r2SCAN+U run on BiCr2SbO8 (Cmmm) finished: mean electron effective mass = 0.68 electron masses
r2SCAN run on ordered Mg₀.₅Cd₀.₅GeP₂ (I4̄) finished: field gradient Vzz (P) = -8.36 ×10²¹ V/m², field gradient's asymmetry (P) = 0.77
r2SCAN run on In₂NbO₃ (indium niobium oxide) (P1) finished: volume = 16.5 Å³ per atom
r2SCAN run on Mg3V2O8 (R-3m) finished: elastic constant (C11) = 210 GPa, elastic constant (C12) = 69.5 GPa, elastic constant (C13) = 83.5 GPa, elastic constant (C33) = 241 GPa, elastic constant (C44) = 72.1 GPa, elastic constant (C14) = 8.6 GPa
r2SCAN+rVV10 and r2SCAN run on Ba₂CaTe₃ (barium calcium telluride) (P3̄m1) finished: electron Frohlich coupling = 1.50, electron polaron binding = 31 meV, electron polaron mass = 0.51 m_e, hole Frohlich coupling = 1.58, hole polaron binding = 33 meV, hole polaron mass = 0.61 m_e
r2SCANh run on barium zinc oxide (P3₁21) finished: net magnetic moment = 0.00 μB per atom
r2SCAN+rVV10 run on Pnma YAlO₃(001) on a Pm3̄m LaAlO₃(110) substrate finished: work of separation = 3.92 J/m², shortest distance across = 1.87 Å, interface dipole = 0.481 eV
r2SCAN run on Hf-Ti-Ir-Pd compound HfTiIrPd (F4̄3m) finished: permittivity at 633 nm (ε1) = -4.2, permittivity at 633 nm (ε2) = 10
r2SCAN run on NaInSe₂ (sodium indium selenide) (R3̄m), at 300 K finished: lattice thermal conductivity (a) = 2.3 W/(m K), lattice thermal conductivity (b) = 2.3 W/(m K), lattice thermal conductivity (c) = 1.1 W/(m K)
r2SCAN with HSE06 band edges run on lead(II) titanate (C2/c), vacant lead site, in the growth that favours it most (remark: further charges may be stable) finished: formation energy with Fermi level in mid gap = 1.02 eV
r2SCAN run on La-Pd-Cu compound La₃Pd₂Cu₃ (Cmcm) finished: states at the Fermi level = 0.63 per eV per atom
r2SCAN+rVV10 run on K₃PmEr₂Te₆ (potassium promethium erbium telluride) (C2/m) finished: electron mass (along b) = 0.41 m_e, electron mass (along a) = 0.41 m_e, electron mass (normal to the ab plane) = 0.74 m_e